Crystal, Space group, System, Method, Result
Ba5Bi3F, I4/mcm, at 300 K, r2SCAN+rVV10, cubic forces at classical thermal displacements percent of harmonic 21; four phonon percent of heat carrying phonons scattering 17; tunnelling percent of conductivity 29
Be4AlO4N, Imm2, -, DFT-HSE06, calculated band gap 5.26 eV